With r²SCAN with HSE06 band edges, we obtain for the point defect v_{O} in monoclinic LiTa3O8 (C2/c) (Wyckoff position 8f (0.15, 0.05, 0.06), at the chemical potential limit most favorable to the defect) (remark: further charges may be stable) a formation energy with Fermi level at valence band top (charge +2) of -5.92 eV, a formation energy with Fermi level at valence band top (charge +1) of -2.10 eV and a formation energy with Fermi level at valence band top (charge 0) of 1.87 eV.
With r²SCAN+rVV10 with HSE06 band edges, we obtain for P on Se's site in BiIn2Se4 (P4/nnc) (in the growth that favours it most) (remark: further charges may be stable) a formation energy with Fermi level at valence band top (charge +1) of 0.75 eV and a formation energy with Fermi level at valence band top (charge -1) of 1.90 eV.
With r²SCAN with HSE06 band edges, we obtain for the point defect v_{Be} in tetragonal ordered BeSe0.5S0.5 (I-42d) (Δμ at the growth limit of lowest defect ΔHf) (remark: further charges may be stable) a formation energy with Fermi level at valence band top (charge -1) of 3.21 eV and a formation energy with Fermi level at valence band top (charge -2) of 4.99 eV.
With r²SCAN+rVV10 with HSE06 band edges, we obtain for the point defect Mg_{Al} in monoclinic K3Al2As3 (P2_1/m) (Δμ at the growth limit of lowest defect ΔHf) (remark: further charges may be stable) a formation energy with Fermi level at valence band top (charge 0) of 0.66 eV and a formation energy with Fermi level at valence band top (charge -1) of 1.09 eV.
With r²SCAN+rVV10 with HSE06 band edges, we obtain for the point defect N_{S} in 4H-stannic sulfide (2b position, (x, y, z) = (1/3, 2/3, 0.38), growth chemical potentials giving the defect its lowest E_form) a formation energy with Fermi level at valence band top (charge +1) of 2.23 eV, a formation energy with Fermi level at valence band top (charge 0) of 3.20 eV and a formation energy with Fermi level at valence band top (charge -1) of 4.57 eV.
Calculations on interstitial Cu in antifluorite Na2Se (Fm-3m) (in the growth that favours it most) with r²SCAN+rVV10 with HSE06 band edges (remark: further charges may be stable) yield a formation energy with Fermi level at valence band top (charge +2) of -0.25 eV, a formation energy with Fermi level at valence band top (charge +1) of 0.24 eV and a formation energy with Fermi level at valence band top (charge -1) of 5.60 eV.
Calculations on the point defect H_{i} in rhombohedral ordered Ga0.8Al0.2Sb (R3m) (Δμ at the growth limit of lowest defect ΔHf) with r²SCAN+rVV10 with HSE06 band edges yield a formation energy with Fermi level at valence band top (charge +1) of 1.63 eV and a formation energy with Fermi level at valence band top (charge -1) of 2.18 eV.
With r²SCAN with HSE06 band edges, we obtain for the point defect As_{Ga} in chalcopyrite GaAs0.5P0.5 (Δμ at the growth limit of lowest defect ΔHf) a formation energy with Fermi level at valence band top (charge +2) of 0.41 eV, a formation energy with Fermi level at valence band top (charge +1) of 0.88 eV, a formation energy with Fermi level at valence band top (charge 0) of 1.78 eV, a formation energy with Fermi level at valence band top (charge -1) of 3.59 eV, a formation energy with Fermi level at valence band top (charge -2) of 5.61 eV and a formation energy with Fermi level at valence band top (charge -3) of 8.13 eV.
With r²SCAN with HSE06 band edges, we obtain for the point defect Zr_{Lu} in β-lutetium disilicate (Δμ at the growth limit of lowest defect ΔHf) a formation energy with Fermi level at valence band top (charge +1) of -3.79 eV, a formation energy with Fermi level at valence band top (charge 0) of 1.46 eV and a formation energy with Fermi level at valence band top (charge -1) of 8.10 eV.
With r²SCAN with HSE06 band edges, we obtain for the point defect Si_{Ga} in rhombohedral ZnGaAsS (R3m) (Δμ at the growth limit of lowest defect ΔHf) a formation energy with Fermi level at valence band top (charge +1) of -0.64 eV, a formation energy with Fermi level at valence band top (charge 0) of 1.26 eV and a formation energy with Fermi level at valence band top (charge -1) of 3.29 eV.
Calculations on the point defect v_{Br} in orthorhombic La2NBr2F (Ibam) (Δμ at the growth limit of lowest defect ΔHf) with r²SCAN with HSE06 band edges yield a formation energy with Fermi level at valence band top (charge +1) of -2.77 eV and a formation energy with Fermi level at valence band top (charge -1) of 4.13 eV.
With r²SCAN with HSE06 band edges, we obtain for Cd vacancy in CdZn3S4 (P-43m) (in the growth that favours it most) (remark: further charges may be stable) a formation energy with Fermi level at valence band top (charge +4) of 1.30 eV, a formation energy with Fermi level at valence band top (charge +3) of 1.18 eV, a formation energy with Fermi level at valence band top (charge +2) of 1.21 eV, a formation energy with Fermi level at valence band top (charge 0) of 2.40 eV, a formation energy with Fermi level at valence band top (charge -1) of 3.15 eV and a formation energy with Fermi level at valence band top (charge -2) of 4.44 eV.
Calculations on interstitial H in PdF4 (Fdd2) (in equilibrium with the phases into which the crystal would decompose) with r²SCAN with HSE06 band edges yield a formation energy with Fermi level at valence band top (charge +1) of -1.00 eV and a formation energy with Fermi level at valence band top (charge 0) of 0.46 eV.
With r²SCAN with HSE06 band edges, we obtain for C on O's site in Lu2WO6 (P212121) (site 4a at 0.18 0.64 0.82, in the growth that favours it most) (remark: further charges may be stable) a formation energy with Fermi level at valence band top (charge +4) of -6.64 eV, a formation energy with Fermi level at valence band top (charge +3) of -3.85 eV, a formation energy with Fermi level at valence band top (charge +2) of -1.27 eV, a formation energy with Fermi level at valence band top (charge +1) of 1.35 eV, a formation energy with Fermi level at valence band top (charge 0) of 4.63 eV and a formation energy with Fermi level at valence band top (charge -1) of 7.93 eV.
With r²SCAN with HSE06 band edges, we obtain for the point defect O_{S} in zincblende magnesium monosulfide (Δμ at the growth limit of lowest defect ΔHf) a formation energy with Fermi level at valence band top (charge +1) of 0.80 eV, a formation energy with Fermi level at valence band top (charge 0) of 1.21 eV and a formation energy with Fermi level at valence band top (charge -1) of 6.09 eV.
Calculations on the point defect v_{Si} in monoclinic SnSiSe3 (P2_1/c) (Δμ at the growth limit of lowest defect ΔHf) with r²SCAN+rVV10 with HSE06 band edges (remark: further charges may be stable) yield a formation energy with Fermi level at valence band top (charge +2) of 1.50 eV, a formation energy with Fermi level at valence band top (charge +1) of 1.70 eV, a formation energy with Fermi level at valence band top (charge 0) of 1.72 eV, a formation energy with Fermi level at valence band top (charge -1) of 2.29 eV, a formation energy with Fermi level at valence band top (charge -2) of 2.59 eV and a formation energy with Fermi level at valence band top (charge -3) of 4.63 eV.
Calculations on the point defect Mg_{i} in rutile tin(IV) oxide (Δμ at the growth limit of lowest defect ΔHf) with r²SCAN with HSE06 band edges (remark: further charges may be stable) yield a formation energy with Fermi level at valence band top (charge +2) of -3.43 eV, a formation energy with Fermi level at valence band top (charge +1) of -0.69 eV and a formation energy with Fermi level at valence band top (charge 0) of 2.12 eV.
With r²SCAN+rVV10 with HSE06 band edges, we obtain for the point defect Y_{Rb} in monoclinic Rb2YScTe4 (P2/m) (Wyckoff site 1e at 0.5, 0.5, 0, growth conditions giving the lowest defect formation energy) a formation energy with Fermi level at valence band top (charge +2) of -0.68 eV, a formation energy with Fermi level at valence band top (charge +1) of 0.47 eV and a formation energy with Fermi level at valence band top (charge 0) of 2.19 eV.
Calculations on Ge vacancy in Ag2SnGeS4 (Pmn21) (in the growth that favours it most) with r²SCAN with HSE06 band edges yield a formation energy with Fermi level at valence band top (charge +2) of 1.58 eV, a formation energy with Fermi level at valence band top (charge +1) of 2.14 eV, a formation energy with Fermi level at valence band top (charge 0) of 2.71 eV, a formation energy with Fermi level at valence band top (charge -1) of 3.76 eV, a formation energy with Fermi level at valence band top (charge -2) of 4.34 eV and a formation energy with Fermi level at valence band top (charge -3) of 6.11 eV.
With r²SCAN with HSE06 band edges, we obtain for the point defect Cl_{O} in triclinic Ag2W2O7 (silver pyrotungstate) (P-1) (2i site at (0.17, 0.51, 0.7), in equilibrium with the host's decomposition products) a formation energy with Fermi level at valence band top (charge 0) of 2.56 eV and a formation energy with Fermi level at valence band top (charge -1) of 5.22 eV.
Calculations on the point defect H_{i} in tetragonal Ag6SiO4(SeO4) (I4_1/amd) (at the chemical potentials of the host's decomposition phases) with r²SCAN with HSE06 band edges (remark: further charges may be stable) yield a formation energy with Fermi level at valence band top (charge +1) of 0.46 eV.
Calculations on the point defect P_{Si} in y-YPS (Wyckoff site 2e at 0.71, 0.25, 0.13, growth conditions giving the lowest defect formation energy) with r²SCAN with HSE06 band edges yield a formation energy with Fermi level at valence band top (charge +1) of -3.36 eV, a formation energy with Fermi level at valence band top (charge 0) of 2.29 eV and a formation energy with Fermi level at valence band top (charge -1) of 6.17 eV.
Calculations on the point defect N_{O} in monoclinic Sr2MgTeO6 (C2/m) (Wyckoff 8j, (x, y, z) = (0.02, 0.26, 0.28), defect E_f minimized over growth conditions) with r²SCAN with HSE06 band edges yield a formation energy with Fermi level at valence band top (charge +1) of 2.38 eV, a formation energy with Fermi level at valence band top (charge 0) of 3.76 eV and a formation energy with Fermi level at valence band top (charge -1) of 6.13 eV.
Calculations on the point defect O_{As} in monoclinic Ba3As14 (P2_1/c) (Wyckoff site 4e at 0.39, 0.56, 0.82, growth conditions giving the lowest defect formation energy) with r²SCAN+rVV10 with HSE06 band edges yield a formation energy with Fermi level at valence band top (charge +1) of 0.87 eV, a formation energy with Fermi level at valence band top (charge 0) of 1.61 eV and a formation energy with Fermi level at valence band top (charge -1) of 2.46 eV.
With r²SCAN with HSE06 band edges, we obtain for interstitial N in BaSi7N10 (Pc) (in the growth that favours it most) a formation energy with Fermi level at valence band top (charge +3) of 2.21 eV, a formation energy with Fermi level at valence band top (charge +2) of 2.07 eV, a formation energy with Fermi level at valence band top (charge +1) of 2.70 eV, a formation energy with Fermi level at valence band top (charge 0) of 4.33 eV, a formation energy with Fermi level at valence band top (charge -1) of 7.38 eV and a formation energy with Fermi level at valence band top (charge -2) of 11.14 eV.
With r²SCAN with HSE06 band edges, we obtain for the point defect Sc_{Sr} in orthorhombic SrSc2S4 (Pnma) (Δμ at the growth limit of lowest defect ΔHf) (remark: further charges may be stable) a formation energy with Fermi level at valence band top (charge +1) of -0.69 eV, a formation energy with Fermi level at valence band top (charge 0) of 1.20 eV and a formation energy with Fermi level at valence band top (charge -1) of 4.14 eV.
With r²SCAN with HSE06 band edges, we obtain for P vacancy in CdGa4P4S (R3m) (site 3a at 0 0 0.05, in the growth that favours it most) (remark: further charges may be stable) a formation energy with Fermi level at valence band top (charge +3) of 0.77 eV, a formation energy with Fermi level at valence band top (charge +2) of 1.24 eV, a formation energy with Fermi level at valence band top (charge +1) of 1.16 eV, a formation energy with Fermi level at valence band top (charge 0) of 2.33 eV, a formation energy with Fermi level at valence band top (charge -1) of 3.69 eV and a formation energy with Fermi level at valence band top (charge -2) of 5.91 eV.
Calculations on the point defect Fe_{Ca} in monoclinic Ca5Si2N6 (C2/m) (4i site at (0.09, 0, 0.71), under the growth conditions most favorable for the defect) with r²SCAN with HSE06 band edges yield a formation energy with Fermi level at valence band top (charge +2) of -0.70 eV, a formation energy with Fermi level at valence band top (charge +1) of -0.23 eV, a formation energy with Fermi level at valence band top (charge 0) of 1.55 eV, a formation energy with Fermi level at valence band top (charge -1) of 4.47 eV and a formation energy with Fermi level at valence band top (charge -2) of 8.11 eV.
With r²SCAN with HSE06 band edges, we obtain for the point defect F_{O} in rhombohedral K2Pb(SO4)2 (lead potassium sulfate) (R-3m) (6c site at fractional coordinates (0, 0, 0.33), growth optimized for forming this defect) a formation energy with Fermi level at valence band top (charge +1) of -1.85 eV, a formation energy with Fermi level at valence band top (charge 0) of 2.01 eV and a formation energy with Fermi level at valence band top (charge -1) of 4.30 eV.
With r²SCAN+rVV10 with HSE06 band edges, we obtain for Ba on Ca's site in Ba2CaTe3 (P-3m1) (in the growth that favours it most) a formation energy with Fermi level at valence band top (charge 0) of 0.21 eV.
Calculations on the point defect H_{i} in hexagonal SrHfSi3O9 (P-6c2) (Δμ at the growth limit of lowest defect ΔHf) with r²SCAN with HSE06 band edges yield a formation energy with Fermi level at valence band top (charge +1) of -2.13 eV, a formation energy with Fermi level at valence band top (charge 0) of 3.07 eV and a formation energy with Fermi level at valence band top (charge -1) of 6.35 eV.
Calculations on the point defect F_{Se} in monoclinic AgCuGa2Te2Se2 (C2) (Δμ at the growth limit of lowest defect ΔHf) with r²SCAN+rVV10 with HSE06 band edges yield a formation energy with Fermi level at valence band top (charge +1) of 1.07 eV, a formation energy with Fermi level at valence band top (charge 0) of 2.14 eV and a formation energy with Fermi level at valence band top (charge -1) of 2.51 eV.